Task: estimate the r2SCAN+U result for MgNi4O8 in R-3m (at 300 K).
Answer: lattice thermal conductivity along the a axis within a single 100 nm grain 24 W/(m K), κL along b in a single 100 nm grain 24 W/(m K) and lattice thermal conductivity κL of an individual 100 nm crystallite along the c axis 4.8 W/(m K)

Task: estimate the r2SCAN+U result for V2O3F in #38 (temperature: 300 K).
Answer: lattice thermal conductivity along the a axis within a single 100 nm grain 18 W/(m K), κL along b in a single 100 nm grain 11 W/(m K) and lattice thermal conductivity κL of an individual 100 nm crystallite along the c axis 6.2 W/(m K)

Q: What does r²SCAN give for Sr4OF6 in #137 (temperature: 600 K)?
A: The lattice thermal conductivity along the a axis within a single 100 nm grain is 2.2 W/(m K), the κL along b in a single 100 nm grain is 2.2 W/(m K) and the lattice thermal conductivity κL of an individual 100 nm crystallite along the c axis is 2.0 W/(m K).

Task: estimate the r2SCAN+rVV10 result for V3MoS8 in Cm (at 600 K) (remark: metallic, and in good metals electrons carry most of the heat; the lattice part leaves out scattering by electrons, so may be too high).
Answer: lattice thermal conductivity along the a axis within a single 100 nm grain 0.59 W/(m K), κL along b in a single 100 nm grain 18 W/(m K) and lattice thermal conductivity κL of an individual 100 nm crystallite along the c axis 15 W/(m K)

Task: estimate the r2SCAN+U result for Rb4Fe2O5 in #15 (temperature: 300 K).
Answer: lattice thermal conductivity along the a axis within a single 100 nm grain 0.83 W/(m K), κL along b in a single 100 nm grain 0.66 W/(m K) and lattice thermal conductivity κL of an individual 100 nm crystallite along the c axis 0.92 W/(m K)

Task: estimate the r²SCAN result for Mg6CdZnO8 in #123 (temperature: 600 K).
Answer: lattice thermal conductivity along the a axis within a single 100 nm grain 4.1 W/(m K), κL along b in a single 100 nm grain 4.1 W/(m K) and lattice thermal conductivity κL of an individual 100 nm crystallite along the c axis 2.2 W/(m K)

Q: What does r²SCAN give for La2GaSbO7 in #74 (temperature: 300 K)?
A: The lattice thermal conductivity along the a axis within a single 100 nm grain is 2.5 W/(m K), the κL along b in a single 100 nm grain is 2.9 W/(m K) and the lattice thermal conductivity κL of an individual 100 nm crystallite along the c axis is 2.3 W/(m K).

Task: estimate the r²SCAN result for La2InSbO7 in #74 (temperature: 300 K).
Answer: lattice thermal conductivity along the a axis within a single 100 nm grain 2.9 W/(m K), κL along b in a single 100 nm grain 3.4 W/(m K) and lattice thermal conductivity κL of an individual 100 nm crystallite along the c axis 3.0 W/(m K)